DFT results

r²SCAN+U+rVV10 gives Na<sub>4</sub>FeCl<sub>6</sub>F (F-43m) a mean field temperature of 4.7 K, a Curie Weiss temperature of -14 K, a magnon bandwidth of 0.97 meV and a fastest magnon speed of 0.81 km/s.

DFT-r2SCAN predicts that RbCrS<sub>2</sub> (R-3m) has a mean field temperature of 245 K and a Curie Weiss temperature of 243 K.

DFT-r2SCAN predicts that Cs<sub>3</sub>LiHg<sub>2</sub>F<sub>9</sub> (P-3m1) has a mean field temperature of 287 K, a Curie Weiss temperature of 262 K and a magnon bandwidth of 1190 meV.

DFT-r2SCAN gives Sc6BBi2 (Fm-3m) a mean field temperature of 606 K, a Curie Weiss temperature of 606 K and a magnon bandwidth of 620 meV.